First-principles data

## LaPd₂Sn₂ [I4/mmm]
DFT-r2SCAN results
formation energy: -0.82 eV/atom

## MgInVCl₆ [C2]
r2SCAN+U+rVV10 results
magnetisation: 0.099 T

## AgAl2Si2As5 [C2]
DFT-r2SCAN results
bulk modulus: 76 GPa

## Sn5C [I-4m2]
DFT-PBEsol results
density of states within about 0.2 eV of the Fermi level: 0.321 states/eV per atom
Drude plasma energy (mean over directions): 2.938 eV
Drude plasma energy (in the basal plane): 3.220 eV
Drude plasma energy (along c): 2.273 eV
resistivity times mean free path, ρλ (mean over directions): 33.83 10⁻¹⁶ Ω m²
resistivity times mean free path, ρλ (in the basal plane): 28.54 10⁻¹⁶ Ω m²

## NiI3 [C2/m]
r2SCAN+U+rVV10 results
site moments (Ni): 1.46 μB

## HfAu₄Zn₂ [R3̄m]
DFT-r2SCAN results
permittivity at 633 nm (ε1): -8.8
permittivity at 633 nm (ε2): 18

## FrNi₂Te₃ [P3̄m1]
r2SCAN+rVV10 results
volume: 31.1 Å³/atom

## Sn₃As₄ [P4̄3m]
DFT-r2SCAN results
bulk modulus: 42 GPa

## Ba₆HfO₈ [Fm3̄m]
DFT-r2SCAN results
mean electron effective mass: 0.64 m_e

## C15 ZrFe₂, (110) surface plane, Fe-terminated, with ZrFe beneath
DFT-r2SCAN results
work function: 4.00 eV

## BaLa₂O₄ [Cmcm], +1.5% uniaxial strain along [100]
DFT-PBEsol results
mean electron effective mass: 0.77 m_e

## SrWN₃ [P1]
derived from r2SCAN and from AFQMC on cohesion (with the RPA's size correction) results
cohesive energy by AFQMC per volume: 0.3978 eV/Å³